Calculated properties

We ran r²SCAN+rVV10 on Fr2NaTlI6 [#225] and found that its highest NQR line (I) is 221 MHz.